crystal	space group	system	measured	theory	remark	result
CaCo6NaNbSb8Ti3V2	Pm, monoclinic	temperature: 300	-	Boltzmann equation in PET-MAD, on a structure that the potential relaxed and DFT didn't	-	average κL at 300 K (MLIP, BTE) 3.96 W/m·K; lattice contribution to the thermal conductivity at 300 K, maximum over all directions (Boltzmann transport, machine-learnt potential) 5.39 W/m·K; lowest principal lattice thermal conductivity (LTC) at 300 K from a phonon BTE calculation with a machine learning potential (MLP) 1.41 W/m·K; MLIP-based Boltzmann-transport lattice thermal conductivity anisotropy (highest/lowest direction) at 300 K 3.82; average isotopically pure lattice thermal conductivity at 300 K (BTE, machine-learning potential) 3.98 W/m·K; average phonon linewidth as a percentage of frequency at 300 K from a BTE calculation with a machine learning potential (MLP) 0.93 %
Cl6CsNaRh	P312, trigonal	-	-	r2SCAN+rVV10 shifted to the HSE06 gap	-	zero-frequency electronic refractive index 1.94; high-frequency dielectric constant 3.76; real refractive index (589 nm) 1.88; birefringence in the long-wavelength limit 0.162; double refraction for 589 nm light 0.232; direct optical absorption onset E_onset at 1 μm⁻¹ 1.53 eV
Cd5PbS6	R3, rhombohedral	-	-	PET-OMAD-S (machine-learned potential)	-	formation energy per atom -0.6 eV per atom
GaNi2Pd	P4/mmm, tetragonal	-	-	HISS	doubtful: the cell isn't fully relaxed	N(E) within ~0.4 eV of EF 0.279 states/eV per atom; electron spin polarization in an energy window around EF -5.30 %; maximum local spin moment 0.985 μB
FeSiTa	Cmcm, orthorhombic	-	-	DFT (r2SCAN)	-	N_5d(EF) of Ta in states/(eV·Ta atom) 0.51; N_3d(EF) of Fe in states/(eV·Fe atom) 0.72; N_3p(EF) of Si in states/(eV·Si atom) 0.10
CoIrSi4Y2	Amm2, orthorhombic	-	-	DFT (r2SCAN)	-	real part ε1 of the complex permittivity for 633 nm light -0.81; optical dielectric constant (imaginary part, 633 nm) 14
Ag3AsO4	R3c	-	Ag3AsO4 (P-43n): density = 6.657 g/cm³ (298 K)	DFT (r2SCAN)	-	E above hull 7 meV/atom; E_coh per atom 3.60 eV per atom; ρ 6.63 g cm⁻³
Ca3TeO6 (calcium orthotellurate)	R-3, rhombohedral	-	-	r2SCAN shifted to the HSE06 gap	-	direct optical absorption onset E_onset at 1 μm⁻¹ 6.00 eV; theoretical absorption onset relative to the band gap 0.55 eV; direct optical absorption onset E_onset at 10 μm⁻¹ 6.32 eV; optical absorption coefficient for vertical transitions at a wavelength of 589 nm 0.00 per μm; ideal solar cell efficiency for a 0.5 μm thick absorber with direct absorption only 0.0 %
C2SiTi	R3m, rhombohedral	-	-	PET-MAD-S 1.6+D3(BJ) (machine-learned potential)	without LO-TO splitting	ω_max(Γ) 882 1/cm
BaNa2O8PdV2	P-1, triclinic	-	-	the Bethe-Salpeter equation (on r2SCAN's bands)	-	Eb^BSE (lowest singlet exciton) 1.568 eV; energy separation from S1 to the first bright excitonic state 1267 meV; splitting between the lowest singlet and the first non-dark singlet 951 meV; total oscillator strength of the first bright excitonic transition 0.14 per nm³; oscillator strength f of the lowest-energy bright exciton, maximized over light polarization 0.4 per nm³; singlet–triplet exchange splitting of the lowest exciton 415.1 meV
Pd9YZn2	P4/mmm, tetragonal	-	-	DFT (r2SCAN)	-	elastic shear modulus 37.2 GPa; E-modulus 103 GPa; Poisson ratio 0.39; ρ 10.6 g cm⁻³; bulk modulus of elasticity 155 GPa; universal anisotropy 3.3
AlN (aluminum nitride)	Fm-3m, cubic	nickel-on-aluminum substitution, defect formation energy minimized over growth conditions	-	r2SCAN with HSE06 band edges	-	defect formation energy with EF halfway between the VBM and CBM 0.85 eV
Ag2KS4Sb	I222, orthorhombic	spin-paired calculation	-	DFT (r2SCAN)	-	formation energy per atom -0.5 eV per atom
CsF6GaZn	Imma, orthorhombic	-	-	DFT (r2SCAN)	-	Zn quadrupolar coupling magnitude 11.6 MHz; position of the highest-frequency peak in the zinc NQR spectrum 3.44 MHz; Vzz(Ga) 4.75 ×10²¹ V/m²; gallium electric field gradient (EFG) asymmetry parameter 0.08; Ga quadrupolar coupling magnitude 19.6 MHz; position of the highest-frequency peak in the gallium NQR spectrum 9.83 MHz
ordered Mg0.25Cd0.75Se	P-43m, cubic	cell parameters taken from MgCd3S4	-	DFT (LDA)	-	theoretical direct gap Eg,dir 1.296 eV
Al3Fe7	R-3m, rhombohedral	-	-	DFT (r2SCAN)	-	formation energy per atom -0.1 eV per atom
Y3BeCrS7	P63	-	-	r2SCAN shifted to the HSE06 gap	-	theoretical absorption onset relative to the band gap 0.05 eV; direct optical absorption onset E_onset at 10 μm⁻¹ 3.16 eV; optical absorption coefficient for vertical transitions at a wavelength of 589 nm 0.00 per μm; ideal solar cell efficiency for a 0.5 μm thick absorber with direct absorption only 18.4 %
Cl8Mn2PbSr	I-4m2, tetragonal	-	-	r2SCAN+U+rVV10	-	in-plane (ab) hole effective mass 0.76 m_0
Li3Sc3Se8Zr	R-3m, rhombohedral	-	-	DFT (r2SCAN)	-	volume per atom 22 Å³ per atom
La6RhIr2Pd	R3	-	-	DFT (r2SCAN)	-	bulk elastic modulus 47 GPa
Al2B2CaO7	R-3c, rhombohedral	lanthanum-on-calcium substitution	-	r2SCAN with HSE06 band edges	-	(0/+) level relative to the valence band maximum 5.69 eV; (0/+) level's depth below the conduction band minimum 0.89 eV; (-/0) level relative to the valence band maximum 6.13 eV; (-/0) level's depth below the conduction band minimum 0.45 eV
I4InRbZn	P2_1/m, monoclinic	-	-	r2SCAN+rVV10	-	Vzz(Rb) -2.35 ×10²¹ V/m²; rubidium electric field gradient (EFG) asymmetry parameter 0.47; Rb quadrupolar coupling magnitude 7.60 MHz; position of the highest-frequency peak in the rubidium NQR spectrum 3.93 MHz; Vzz(Zn) -1.11 ×10²¹ V/m²; zinc electric field gradient (EFG) asymmetry parameter 0.90
FeMn2Zn	P4/mmm, tetragonal	-	-	MACE-MPA-0 (machine-learned potential)	without LO-TO splitting	ω_max(Γ) 248 1/cm
GeInLaSn	Pmmm, orthorhombic	-	-	DFT (r2SCAN)	-	spectral width of the indefinite-permittivity range 0.00 eV; average interband ε₂ between 800 and 2500 nm 41
B3Ba3InO9	R-3, rhombohedral	-	-	DFT (r2SCAN)	-	volume per atom 14 Å³ per atom
FeO5PZn	Cc, monoclinic	-	-	r2SCAN+U	-	minimum P–O interatomic distance 1.53 Å; minimum Zn–O interatomic distance 1.85 Å; minimum Fe–O interatomic distance 1.88 Å
InN4Sc2Y	P4/mmm, tetragonal	-	-	MACE-MPA-0 (machine-learned potential)	-	volume per atom 13 Å³ per atom
AsBeCs4P	R3m, rhombohedral	-	-	vdW-DF3-opt1	-	conduction-band effective mass 0.31 m_0
ordered In0.75Al0.25Sb	Pm, monoclinic	-	-	DFT (PBEsol)	-	lowest optical phonon frequency at Γ (imaginary shown as negative) 28.58 1/cm
ZnHfO3	R-3	-	-	DFT (PBEsol)	-	Voigt–Reuss–Hill shear modulus 39.84 GPa; VRH Young's modulus 110.8 GPa; C11 298.6 GPa; C12 167.6 GPa; C13 101.2 GPa
Ag2BaGeS2Se2	C2, monoclinic	-	-	r2SCAN+rVV10	-	mean Bader charge on silver atoms 0.36 e; mean Bader charge on barium atoms 1.51 e; mean Bader charge on germanium atoms 1.24 e; mean Bader charge on selenium atoms -0.80 e; mean Bader charge on sulfur atoms -0.93 e
Gd5O12Y3	I2_12_12_1, orthorhombic	absolute temperature 600 K	-	DFT (r2SCAN)	-	upper cut-off frequency enclosing 50% of the integrated spectral thermal conductivity κ(ω) for 100 nm grains 60 1/cm; upper cut-off frequency enclosing 90% of the integrated spectral thermal conductivity κ(ω) for 100 nm grains 120 1/cm